DFT results

Fe4YMg (F-43m) was studied in rVV10, where its net spin moment equals 1.24 μ_B/atom.
Within r²SCAN, CoTi5Sb2 (I4/mcm) is found to have a net spin moment of 0.34 μ_B/atom.
Al12Sc11PrN24 (Pm) was studied in HSE (remark: 4f moments left out), where its net spin moment equals 0.00 μ_B/atom.
Al17BeFe9 (P4/mmm) was studied in r²SCAN, where its net spin moment equals 0.01 μ_B/atom.
Within GGA-PBEsol, AlB2-type CrB2 (P6/mmm) (applied [1-100]–[11-20] shear of +0.75%) is found to have a net spin moment of 0.19 μ_B/atom.
Within GGA-PBEsol, Ni2RhCr (F222) ((001)-plane biaxial strain: +2.4%) (remark: doubtful: it relaxed to a cell whose proportions differ from the given one's by over 8%) is found to have a net spin moment of 0.00 μ_B/atom.
Within r²SCAN+rVV10, Rb4Ac3NpTe8 (R-3m) is found to have a net spin moment of 0.25 μ_B/atom.
Ga2MnO2F4 (P42/mnm) was studied in r²SCAN, where its net spin moment equals 0.00 μ_B/atom.
Within optB86b-vdW, Sr2H2Te (P-3m1) is found to have a net spin moment of 0.00 μ_B/atom.
Within r²SCAN+U, MoTl2F5 (C2/c) is found to have a net spin moment of 0.00 μ_B/atom.
Sn2Be3P4Se (Cmc21) was studied in r²SCAN, where its net spin moment equals 0.00 μ_B/atom.
GaPd2Ca6 (Immm) was studied in r²SCAN, where its net spin moment equals 0.08 μ_B/atom.
Within r²SCAN+rVV10, IrEr6I10 (P-1) (remark: 4f moments left out; the magnetic order is undecided) is found to have a net spin moment of 0.06 μ_B/atom.
Within r²SCAN, W3MgN6 (R3m) is found to have a net spin moment of 0.00 μ_B/atom.
Si15O8N14 (Cc) was studied in r²SCAN, where its net spin moment equals 0.00 μ_B/atom.
Bi2ZnO6 (P42/mnm) was studied in r²SCAN, where its net spin moment equals 0.00 μ_B/atom.